compound, symmetry, functional, result
Y3Mn2Sn7, Cmmm, r2SCAN, energy above hull 147 meV/atom; cohesive energy 3.82 eV/atom; states at Fermi level 0.55 per eV per atom; unenhanced Sommerfeld coefficient 15.6 mJ/(mol K²); density 6.75 g/cm³; formation energy with spin-orbit coupling -0.348 eV/atom
Ca1 Mg5 Sn6, No. 71, r2SCAN, energy above hull 117 meV/atom; cohesive energy 2.70 eV/atom; states at Fermi level 0.39 per eV per atom; unenhanced Sommerfeld coefficient 11.0 mJ/(mol K²); density 5.00 g/cm³; formation energy with spin-orbit coupling -0.181 eV/atom
Hf4 Sn1 Te5, No. 12, r2SCAN+rVV10, energy above hull 113 meV/atom; cohesive energy 5.01 eV/atom; states at Fermi level 0.38 per eV per atom; unenhanced Sommerfeld coefficient 9.0 mJ/(mol K²); density 8.70 g/cm³; formation energy with spin-orbit coupling -0.737 eV/atom
CaAlOsO6, P-31c, r2SCAN, energy above hull 28 meV/atom; cohesive energy 5.62 eV/atom; states at Fermi level 0.11 per eV per atom; unenhanced Sommerfeld coefficient 2.34 mJ/(mol K²); density 5.41 g/cm³; formation energy with spin-orbit coupling -2.193 eV/atom
Au1 Mn1 Pt1 Zn1, No. 119, r2SCAN, energy above hull 46 meV/atom; cohesive energy 3.90 eV/atom; states at Fermi level 0.24 per eV per atom; unenhanced Sommerfeld coefficient 2.28 mJ/(mol K²); density 13.93 g/cm³; formation energy with spin-orbit coupling -0.444 eV/atom
Ag2 Br8 Na1 Sb1, No. 10, r2SCAN+rVV10, energy above hull 52 meV/atom; cohesive energy 2.48 eV/atom; states at Fermi level 0.51 per eV per atom; unenhanced Sommerfeld coefficient 14.5 mJ/(mol K²); density 4.78 g/cm³; formation energy with spin-orbit coupling -0.630 eV/atom
Ca2 O1 Sn1 Y1, No. 123, r2SCAN, energy above hull 114 meV/atom; cohesive energy 4.55 eV/atom; states at Fermi level 0.49 per eV per atom; unenhanced Sommerfeld coefficient 5.75 mJ/(mol K²); density 4.61 g/cm³; formation energy with spin-orbit coupling -1.675 eV/atom
Al3 Ti5 Zr1, No. 193, r2SCAN, energy above hull 34 meV/atom; cohesive energy 4.77 eV/atom; states at Fermi level 1.02 per eV per atom; unenhanced Sommerfeld coefficient 21.60 mJ/(mol K²); density 4.40 g/cm³
Sc4IrCl4, C2/c, r2SCAN, energy above hull 23 meV/atom; cohesive energy 4.93 eV/atom; states at Fermi level 0.41 per eV per atom; unenhanced Sommerfeld coefficient 8.64 mJ/(mol K²); density 4.32 g/cm³; formation energy with spin-orbit coupling -1.767 eV/atom
SrPd9Pt3, C2/m, r2SCAN, energy above hull 57 meV/atom; cohesive energy 4.49 eV/atom; states at Fermi level 1.16 per eV per atom; unenhanced Sommerfeld coefficient 35.6 mJ/(mol K²); density 12.42 g/cm³; formation energy with spin-orbit coupling -0.206 eV/atom
LaAg2In2, I4/mmm, r2SCAN, energy above hull 39 meV/atom; cohesive energy 3.27 eV/atom; states at Fermi level 0.55 per eV per atom; unenhanced Sommerfeld coefficient 6.50 mJ/(mol K²); density 7.85 g/cm³
Ca1 Mg1 Zn1, No. 57, r2SCAN, energy above hull 25 meV/atom; cohesive energy 1.95 eV/atom; states at Fermi level 0.47 per eV per atom; unenhanced Sommerfeld coefficient 3.30 mJ/(mol K²); density 2.92 g/cm³
Ag1 Au4 Ba5, No. 123, r2SCAN, energy above hull 30 meV/atom; cohesive energy 3.33 eV/atom; states at Fermi level 0.87 per eV per atom; unenhanced Sommerfeld coefficient 20.5 mJ/(mol K²); density 8.21 g/cm³; formation energy with spin-orbit coupling -0.644 eV/atom
Ge6 Os7 U4, No. 229, r2SCAN, energy above hull 0.0 meV/atom; cohesive energy 6.43 eV/atom; states at Fermi level 1.08 per eV per atom; unenhanced Sommerfeld coefficient 43.5 mJ/(mol K²); density 15.52 g/cm³; formation energy with spin-orbit coupling -0.463 eV/atom
Ag1 Mg2 Pd2 Sc5, No. 127, r2SCAN, energy above hull 43 meV/atom; cohesive energy 3.88 eV/atom; states at Fermi level 0.62 per eV per atom; unenhanced Sommerfeld coefficient 14.5 mJ/(mol K²); density 4.56 g/cm³
Ca2 Ge1 Rh5 Si2, No. 127, r2SCAN, energy above hull 79 meV/atom; cohesive energy 5.27 eV/atom; states at Fermi level 0.23 per eV per atom; unenhanced Sommerfeld coefficient 5.5 mJ/(mol K²); density 7.60 g/cm³